Ru3Pd on a ZrO2 substrate
functional: r2SCAN
remark: a learned potential made the glass; this method failed a lab check: effective work function on HfO₂
effective work function: 4.535 eV

crystalline Cr3Hf on a ZrO2 substrate, with 7 interfacial O atoms per nm²
functional: r2SCAN
remark: a learned potential made the glass; this method failed its lab check
effective work function: 3.543 eV

crystalline HfC on a ZrO2 substrate, with 4.5 interfacial O atoms per nm²
functional: r2SCAN
remark: a learned potential made the glass; this method failed its lab check
effective work function: 3.366 eV

PtRu on a SiO2 substrate
functional: r2SCAN
remark: a learned potential made the glass
effective work function: 4.918 eV
work function of the parted electrode: 5.157 eV
unrelaxed work of separation: 0.441 J/m²